DFT results

r2SCAN gives Hf7Co3 [P6_3mc] a states at Fermi level with spin-orbit coupling of 0.94 per eV per atom and a cohesive energy with spin-orbit coupling of 5.79 eV/atom.

r2SCAN gives Ni5Pt6Zn [Immm] a states at Fermi level with spin-orbit coupling of 0.83 per eV per atom and a cohesive energy with spin-orbit coupling of 4.79 eV/atom.

r2SCAN gives Mn2PtAu4 [C2/m] a states at Fermi level with spin-orbit coupling of 0.32 per eV per atom.

r2SCAN predicts that Y4Pt3Sn [Pmm2] has a states at Fermi level with spin-orbit coupling of 0.68 per eV per atom.